When AsSe2 (C2/m) is calculated with r2SCAN+rVV10, the shear modulus is 12.9 GPa, the Young's modulus is 33.8 GPa, the Poisson ratio is 0.31, the density is 5.19 g/cm³, the hydrostatic bulk modulus is 22.8 GPa and the universal anisotropy index is 6.0. We ran r2SCAN meta-GGA on Sn3(PO4)F3 (R3) and found that its shear modulus is 14.3 GPa, its Young's modulus is 33.9 GPa, its Poisson ratio is 0.19, its density is 4.41 g/cm³, its hydrostatic bulk modulus is 17.2 GPa and its universal anisotropy index is 1.2. We ran r2SCAN meta-GGA on molybdenum chromium silicide (MoCrSi4) (P4/mmm) and found that its shear modulus is 192 GPa, its Young's modulus is 444 GPa, its Poisson ratio is 0.16, its density is 5.75 g/cm³, its hydrostatic bulk modulus is 214 GPa and its universal anisotropy index is 0.16. We ran r2SCAN meta-GGA on the Ti-Ru-Pd compound Ti3Ru2Pd (P4/mmm) and found that its shear modulus is 66.2 GPa, its Young's modulus is 179 GPa, its Poisson ratio is 0.35, its density is 8.45 g/cm³, its hydrostatic bulk modulus is 200 GPa and its universal anisotropy index is 1.2. When Sr2Zn5Ga3 (P-4m2) is calculated with r2SCAN meta-GGA, the shear modulus is 28.8 GPa, the Young's modulus is 74.2 GPa, the Poisson ratio is 0.29, the density is 5.86 g/cm³, the hydrostatic bulk modulus is 58.0 GPa and the universal anisotropy index is 0.52. We ran r2SCAN+rVV10 on AlTe (C2/m) and found that its shear modulus is 12.8 GPa, its Young's modulus is 32.1 GPa, its Poisson ratio is 0.25, its density is 4.08 g/cm³, its hydrostatic bulk modulus is 18.3 GPa and its universal anisotropy index is 2.8. When silver copper vanadium selenide (AgCu2VSe4) (P-42m) is calculated with r2SCAN meta-GGA, the shear modulus is 16.4 GPa, the Young's modulus is 42.0 GPa, the Poisson ratio is 0.28, the density is 5.21 g/cm³, the hydrostatic bulk modulus is 32.4 GPa and the universal anisotropy index is 0.77. We ran r2SCAN meta-GGA on Ta5Si3N (P63/mcm) and found that its shear modulus is 134 GPa, its Young's modulus is 339 GPa, its Poisson ratio is 0.27, its density is 12.9 g/cm³, its hydrostatic bulk modulus is 240 GPa and its universal anisotropy index is 0.05.